trigonal Mg₃Be₄Te₇ (P3m1); a search for surface states (r2SCAN+rVV10, from the crystal's gap and with no slab) (remark: with no slab calculated); calculated semilocal surface band gap 0.00 eV
wurtzite AlAs (P63mc); rVV10; electron effective mass 0.10 electron masses; vs experiment: AlAs (zincblende, F-43m): electron mass = 0.35 m_e (X minimum)
trigonal GaBP₂ (P3m1), under biaxial strain of +3% in the (0001) plane; PBEsol+D3(BJ); calculated smallest direct gap 0.237 eV
tetragonal Zr₂Ni₂InBi (I4̄2d); r²SCAN; bulk modulus 121 GPa
triclinic C₁₆H₂₂CdN₄O₈ (P1̄), p-type transport; r2SCAN+SOC; Seebeck coefficient at 300 K (doping 1e+18 per cm³) 642 μV/K; Seebeck coefficient at 300 K (doping 1e+19 per cm³) 444 μV/K; Seebeck coefficient at 300 K (doping 1e+20 per cm³) 246 μV/K; Seebeck coefficient at 300 K (doping 1e+21 per cm³) 54 μV/K
(001) orthorhombic Hf₂TiNi₂ surface (Immm), 8.4 Å slab; HSE06; calculated band gap 0.0 eV
Zr9O10 (Pnma); r²SCAN; magnetic moment 0.0 μB per atom
Ni2CuZn9 (P-1); r²SCAN; plasma frequency 6.16 eV; rms Fermi velocity 8.72 ×10⁵ m/s; resistivity times mean free path 12.0 ×10⁻¹⁶ Ω m²; lowest plasma frequency 5.82 eV; highest plasma frequency 6.68 eV; resistivity times mean free path along best axis 10.6 ×10⁻¹⁶ Ω m²
rhombohedral Ca₃Ag₇Zn₂ (R3̄m); r²SCAN; shear modulus 17.9 GPa; Young's modulus 49.5 GPa; Poisson ratio 0.38; density 6.75 g/cm³; hydrostatic bulk modulus 67.7 GPa; universal anisotropy index 0.73
orthoferrite TmFeO₃, 300 K; r2SCAN+U; cubic forces at classical thermal displacements percent of harmonic 14; four phonon percent of heat carrying phonons scattering 12; tunnelling percent of conductivity 10
tetragonal In₂AsP (I4̄2d); r2SCAN+SOC (remark: The undoped crystal's own electrons and holes change the coefficient by 10 μV/K or more up to 10¹⁸ per cm³ at 600 K and up to 10¹⁹ at 900 K, and the second set's often at heavier doping and lower temperature too. Those values hang on the gap, and on giving electrons and holes the same relaxation time. r2SCAN usually makes a gap too narrow. HSE06 gives these bands a gap of 0.88 eV); undoped Seebeck coefficient (a, 300 K) -745 μV/K; undoped Seebeck coefficient (a, 600 K) -354 μV/K; undoped Seebeck coefficient (a, 900 K) -221 μV/K; undoped Seebeck coefficient (c, 300 K) -744 μV/K; undoped Seebeck coefficient (c, 600 K) -353 μV/K; undoped Seebeck coefficient (c, 900 K) -220 μV/K
Ca2Pt2In (Immm); PET-OMat-S (machine-learned potential); bulk modulus 75 GPa
tetragonal Rh₃Ni₃Ru₂Al₈ (P4mm); PET-OMat-S (machine-learned potential); shear modulus (Hill average) 95.45 GPa; Young's modulus (Hill average) 243.3 GPa; energy relative to the P4/mmm order with 50% unlike pairs -2.849 meV/atom; Poisson's ratio (Hill average) 0.274; longitudinal speed of sound in a polycrystal 6.519 km/s; transverse speed of sound in a polycrystal 3.636 km/s
Sr2Pb (Pnma); HSE06; calculated band gap 0.1 eV
monoclinic La₂Ni₂Zn₃Al (Cm); r²SCAN; interband ε2 (0.5 eV) 52; interband ε2 (0.75 eV) 48; interband ε2 (1 eV) 33; interband ε2 (1.25 eV) 28; interband ε2 (1.5 eV) 24; interband ε2 (2 eV) 24
orthorhombic CrGeAsO (Pmc2₁); r²SCAN (remark: has imaginary modes; without LO-TO splitting); highest zone-center phonon 546 cm⁻¹
tetragonal HfRhIrGa (I4̄m2); r²SCAN; interband ε2 (0.5 eV) 9.9; interband ε2 (0.75 eV) 10; interband ε2 (1 eV) 11; interband ε2 (1.25 eV) 12; interband ε2 (1.5 eV) 12; interband ε2 (2 eV) 17
hexagonal Y₃Mg₃Cu₂Au (P6̄2m); r²SCAN; calculated band gap with spin-orbit coupling 0.00 eV
Zr9W4B (P63/mmc); r²SCAN; volume 20 Å³ per atom
Sr2ZnBi2 (Pbcm); r2SCAN+rVV10; electron effective mass 0.75 electron masses
trigonal Ta₇N₉ (P321); r²SCAN; shear modulus 128 GPa; Young's modulus 334 GPa
hexagonal TaNbIrAl₃ (P6₃mc); BEEF-vdW; density of states within about 0.4 eV of the Fermi level 0.558 states/eV per atom; energy of mixing from Ta2IrAl3 and Nb2IrAl3 in the P63/mmc structure 1.491 meV/atom
cubic Tl₃VSe₄ (I4̄3m), Br replacing Se; r2SCAN+rVV10 with HSE06 band edges; emission width at 300 K (hole capture at charge 0) 0.31 eV
MgPdAuSn (F-43m); r²SCAN; plasma frequency 6.61 eV; rms Fermi velocity 10.8 ×10⁵ m/s; resistivity times mean free path 12.3 ×10⁻¹⁶ Ω m²
triclinic MnNbO₃ (P1̄); r2SCAN+U; magnetic moment 0.0 μB per atom
cubic K₄Pa₃SnO₁₂ (Im3̄m); r²SCAN; plasma frequency 1.24 eV; rms Fermi velocity 1.03 ×10⁵ m/s; resistivity times mean free path 36.4 ×10⁻¹⁶ Ω m²; spin polarisation of current -99 %
MnSnSbO6 (C2/c); r2SCAN+U; mean spins with what they induce (Mn) 4 μB
Ti2NbFe3 (P4/mmm); r²SCAN; site moments (Ti) -0.85 μB; site moments (Nb) -0.57 μB
orthorhombic Zn₃S₂Se (Cmc2₁), In replacing Zn (site 3 of 3), doped with 8.33% indium; PBEsol (remark: doubtful); net spin moment of the cell 0.222 μB; largest spin moment on one atom 0.048 μB
triclinic LiCdF₄ (P1̄); r²SCAN; electron density of states mass 8.7 m_e; effective density of conduction states at 300 K 6.4e+20 per cm³; distance to the next conduction band of its spin 0.00 eV; distance to the conduction bottom of the other spin 4.40 eV; hole mass 7.1 m_e; hole density of states mass 5.7 m_e
Li3Cr2VO6 (C2/m); r2SCAN+U (remark: the magnetic order is undecided); magnetic moment 0.3 μB per atom
V3SnO8 (P2); PBEsol+SOC; density of states within about 0.4 eV of the Fermi level 0.444 states/eV per atom; largest spin moment on one atom 1.111 μB; largest orbital moment on one atom, in size 0.021 μB